Task: estimate the r²SCAN result for SrEu(CN2)Br2 [Cm].
Answer: calculated band gap 1.3 eV

Task: estimate the r2SCAN+SOC result for ordered Ta0.25Nb0.75Mo [#47] (-0.8% [010] uniaxial strain).
Answer: density of states within about 0.2 eV of the Fermi level 0.580 states/eV per atom, energy relative to the unstrained cell 0.666 meV/atom and uniaxial stress, positive in tension -1.666 GPa

Task: estimate the r²SCAN result for Cr1 Ru4 V3 [#47].
Answer: field gradient Vzz (Cr) 0.47 ×10²¹ V/m², field gradient's asymmetry (Cr) 0.42, quadrupole coupling size (Cr) 1.71 MHz and highest NQR line (Cr) 0.879 MHz

Task: estimate the r²SCAN result for Au1 C2 Ga1 Ta4 [#187].
Answer: field gradient Vzz (Ga) -14.3 ×10²¹ V/m², field gradient's asymmetry (Ga) 0.00, quadrupole coupling size (Ga) 59.2 MHz, highest NQR line (Ga) 29.6 MHz and field gradient's asymmetry (C) 0.00

Task: estimate the r²SCAN result for Ba2 Ce1 O6 Pa1 [#225].
Answer: sizes of spin moments (with spin-orbit coupling, Ce) 0.87 μB and net spin moment (with spin-orbit coupling) 0.99 μB per formula unit

Q: What does r²SCAN give for Cs2 O7 Pb2 Si2 [#164]?
A: The electron density of states mass is 1.1 m_e, the effective density of conduction states at 300 K is 2.9e+19 per cm³, the distance to the next conduction band is 1.70 eV, the hole mass is 5.9 m_e, the hole density of states mass is 16 m_e and the effective density of valence states at 300 K is 1.6e+21 per cm³.

Task: estimate the r²SCAN result for Ag2 Al2 Y1 [#139].
Answer: quadrupole coupling size (Al) 0.927 MHz and highest NQR line (Al) 0.278 MHz

Q: What does MACE-MPA-0 (machine-learned potential) give for half-Heusler NbRuSb [#216] ((001)-plane biaxial strain: -1.2%)?
A: The energy relative to the unstrained cell is 6.652 meV/atom and the mean in-plane stress, positive in tension is -4.566 GPa.